DFT results

(NH4)3Fe(PO3F)2F2 (P21/m) by r2SCAN+U+rVV10 => closest N–H contact distance 1.02 Å, closest P–O contact distance 1.49 Å, closest P–F contact distance 1.59 Å, closest H–F contact distance 1.64 Å, closest Fe–F contact distance 1.90 Å
PuRhH4 (Cmcm, orthorhombic) by r²SCAN => closest Rh–H contact distance 1.72 Å, closest Pu–H contact distance 2.38 Å
RbLiAc2O4 (Cmcm, orthorhombic) by r²SCAN => closest Li–O contact distance 1.95 Å, closest Ac–O contact distance 2.40 Å, closest Rb–O contact distance 3.22 Å
HfZrN2I2 (Pmm2, orthorhombic) by r2SCAN+rVV10 => closest Hf–N contact distance 2.13 Å, closest Zr–N contact distance 2.14 Å, closest Hf–I contact distance 2.94 Å, closest Zr–I contact distance 2.96 Å
HfZr3Mo8 (R3m, rhombohedral) by r²SCAN => Mo–Mo nearest-neighbor distance 2.68 Å, closest Zr–Mo contact distance 3.13 Å, closest Hf–Mo contact distance 3.14 Å
Ba2TaMoN5 (Cmc21, orthorhombic) by r²SCAN => closest Mo–N contact distance 1.76 Å, closest Ta–N contact distance 1.83 Å, closest Ba–N contact distance 2.72 Å
TlCuBr5 (C2/c, monoclinic) by r2SCAN+rVV10 => closest Cu–Br contact distance 2.32 Å, closest Tl–Br contact distance 2.55 Å
Mg8RhGe2 (C2/m, monoclinic) by r²SCAN => closest Mg–Rh contact distance 2.68 Å, closest Mg–Ge contact distance 2.75 Å
NaPb2RhO6 (R3, rhombohedral) by r²SCAN => closest Rh–O contact distance 1.97 Å, closest Pb–O contact distance 2.18 Å, closest Na–O contact distance 2.24 Å
CaMnP2O7 (P-1) by r2SCAN+U => closest P–O contact distance 1.50 Å, closest Mn–O contact distance 2.17 Å, closest Ca–O contact distance 2.32 Å
K2BaMnBr6 (P21/c, monoclinic) by r2SCAN+U+rVV10 => closest Mn–Br contact distance 2.69 Å, closest Ba–Br contact distance 3.17 Å, closest K–Br contact distance 3.25 Å
Zn2Ga5 (R-3m, rhombohedral) by r²SCAN => Zn–Zn nearest-neighbor distance 2.51 Å, closest Zn–Ga contact distance 2.62 Å, Ga–Ga nearest-neighbor distance 2.68 Å